formula; symmetry; method; interband part of Im ε(ω) at a photon energy of 0.5 eV; interband part of Im ε(ω) at a photon energy of 0.75 eV; interband part of Im ε(ω) at a photon energy of 1 eV; interband part of Im ε(ω) at a photon energy of 1.25 eV; interband part of Im ε(ω) at a photon energy of 1.5 eV; interband part of Im ε(ω) at a photon energy of 2 eV
CeRhC2; P43, no. 78; DFT (r2SCAN); 17; 8.1; 7.5; 10; 12; 18